## SnIrHo (space group P-62m)
r²SCAN results
remark: 4f moments left out
total spin moment per formula unit: 0.00 μB